Compound, Space group, Functional, Result
B2 AlPt, Pm3̄m, MACE-MPA-0 (machine-learned potential), conventional cell volume 29.16 Å³; number of formula units Z 1; volume per atom 14.58 Å³
titanium(III) chloride, P3̄1m, rev-vdW-DF2, unit cell volume 178.6 Å³; number of atoms in the cell 8; volume per atom 22.33 Å³
SrIr2, Fd-3m, DFT-r2SCAN, cell volume (Z = 8) 458.2 Å³
Au₃Ta, Pmmm, PBEsol+SOC, volume of the unit cell 67.74 Å³; number of atoms in the cell 4
Co7PtB, F-43m, DFT-r2SCAN, cell volume V (36 atoms) 390.6 Å³
In₃BN₄, R3̄m, GFN1-xTB (tight binding), "volume of the unit cell (hexagonal axes, 24 atoms) 295.9 Å³; volume per atom 12.33 Å³"
In₄Ni₂Co, R3̄m, DFT-r2SCAN, "unit cell volume (hexagonal axes, 21 atoms) 394.9 Å³"
ZrAgIn, F-43m, WC, volume of the unit cell 266.4 Å³; number of atoms in the cell 12; volume per atom 22.20 Å³